DFT results

According to r²SCAN+SOC, n-type carriers in ScLaBa3S6 in R-3c has a Seebeck coefficient at 900 K and a carrier concentration of 1e+18 cm⁻³ of -722 uV/K, a Seebeck coefficient at 900 K and a carrier concentration of 1e+19 cm⁻³ of -524 uV/K, a Seebeck coefficient at 900 K and a carrier concentration of 1e+20 cm⁻³ of -324 uV/K and a Seebeck coefficient at 900 K and a carrier concentration of 1e+21 cm⁻³ of -110 uV/K.
At the HSE06+SOC level, electrons in Mg3N2 in Ia-3 shows a Seebeck coefficient at 900 K and a carrier concentration of 1e+18 cm⁻³ of -443 uV/K, a Seebeck coefficient at 900 K and a carrier concentration of 1e+19 cm⁻³ of -250 uV/K and a Seebeck coefficient at 900 K and a carrier concentration of 1e+20 cm⁻³ of -94 uV/K.
At the HSE06+SOC level, n-type carriers in HgGeSe in C2/m shows a Seebeck coefficient at 900 K and a carrier concentration of 1e+18 cm⁻³ of -37 uV/K, a Seebeck coefficient at 900 K and a carrier concentration of 1e+19 cm⁻³ of -37 uV/K, a Seebeck coefficient at 900 K and a carrier concentration of 1e+20 cm⁻³ of -41 uV/K and a Seebeck coefficient at 900 K and a carrier concentration of 1e+21 cm⁻³ of -49 uV/K.
According to HSE06+SOC, electrons in GaTaO4 in Cmmm has a Seebeck coefficient at 900 K and a carrier concentration of 1e+18 cm⁻³ of -620 uV/K, a Seebeck coefficient at 900 K and a carrier concentration of 1e+19 cm⁻³ of -423 uV/K, a Seebeck coefficient at 900 K and a carrier concentration of 1e+20 cm⁻³ of -235 uV/K and a Seebeck coefficient at 900 K and a carrier concentration of 1e+21 cm⁻³ of -104 uV/K.
At the r²SCAN+SOC level, n-type carriers in chopinite magnesium phosphate shows a Seebeck coefficient at 900 K and a carrier concentration of 1e+18 cm⁻³ of -541 uV/K, a Seebeck coefficient at 900 K and a carrier concentration of 1e+19 cm⁻³ of -345 uV/K and a Seebeck coefficient at 900 K and a carrier concentration of 1e+20 cm⁻³ of -162 uV/K.
According to r²SCAN+SOC, n-type carriers in Rh2BaSi9 in C2/c (remark: The undoped crystal's own electrons and holes change the coefficient by 10 μV/K or more up to 10¹⁹ per cm³ at 300 K, up to 10²⁰ at 600 K and up to 10²⁰ at 900 K, and the second set's often at heavier doping and lower temperature too. Those values, of which some even have their sign reversed, hang on the gap, and on giving electrons and holes the same relaxation time. HSE06 gives these bands a gap of 0.33 eV) has a Seebeck coefficient at 900 K and a carrier concentration of 1e+18 cm⁻³ of 62 uV/K, a Seebeck coefficient at 900 K and a carrier concentration of 1e+19 cm⁻³ of 51 uV/K, a Seebeck coefficient at 900 K and a carrier concentration of 1e+20 cm⁻³ of -50 uV/K and a Seebeck coefficient at 900 K and a carrier concentration of 1e+21 cm⁻³ of -74 uV/K.
According to r²SCAN+SOC, holes in orthorhombic LaYO3 in Pnma has a Seebeck coefficient at 900 K and a carrier concentration of 1e+18 cm⁻³ of 847 uV/K, a Seebeck coefficient at 900 K and a carrier concentration of 1e+19 cm⁻³ of 649 uV/K, a Seebeck coefficient at 900 K and a carrier concentration of 1e+20 cm⁻³ of 451 uV/K and a Seebeck coefficient at 900 K and a carrier concentration of 1e+21 cm⁻³ of 253 uV/K.
According to r²SCAN+SOC, n-type carriers in laurionite-type lead hydroxybromide has a Seebeck coefficient at 900 K and a carrier concentration of 1e+18 cm⁻³ of -733 uV/K, a Seebeck coefficient at 900 K and a carrier concentration of 1e+19 cm⁻³ of -535 uV/K, a Seebeck coefficient at 900 K and a carrier concentration of 1e+20 cm⁻³ of -338 uV/K and a Seebeck coefficient at 900 K and a carrier concentration of 1e+21 cm⁻³ of -153 uV/K.